| Crystal | Space group | Case | Functional | κ_L along a in a single 100 nm grain [W/m-K] | κ_L ∥ b (within one 100 nm grain) [W/m-K] | κ_L ∥ c (within one 100 nm grain) [W/m-K] |
|---|---|---|---|---|---|---|
| Cs4BiSbCl12 | I41/amd | at 300 K | r2SCAN+rVV10 | 0.33 | 0.33 | 0.36 |